Simulation summary

r²SCAN run on Hf3CBi (Cmcm) finished: energy above hull (E_hull) = 0.0 meV atom⁻¹, atomisation energy per atom = 6.38 eV atom⁻¹, DOS(EF) = 0.41 per eV per atom, γ_band = 4.75 mJ/(mol K²), crystallographic density Dx = 13.35 g/cm³, formation enthalpy with spin-orbit coupling = -0.572 eV atom⁻¹
r²SCAN run on CaPdAl (Pnma, #62) finished: energy above hull (E_hull) = 0.0 meV atom⁻¹, atomisation energy per atom = 4.01 eV atom⁻¹, DOS(EF) = 0.42 per eV per atom, γ_band = 2.97 mJ/(mol K²), crystallographic density Dx = 4.74 g/cm³
r²SCAN run on CeFe2Al8 (Pbam, #55) finished: energy above hull (E_hull) = 0.0 meV atom⁻¹, atomisation energy per atom = 4.17 eV atom⁻¹, DOS(EF) = 0.31 per eV per atom, γ_band = 7.9 mJ/(mol K²), crystallographic density Dx = 4.33 g/cm³
r²SCAN run on WPt3Cu2 (P4/mmm) finished: energy above hull (E_hull) = 29 meV atom⁻¹, atomisation energy per atom = 5.70 eV atom⁻¹, DOS(EF) = 0.59 per eV per atom, γ_band = 8.28 mJ/(mol K²), crystallographic density Dx = 17.63 g/cm³, formation enthalpy with spin-orbit coupling = -0.213 eV atom⁻¹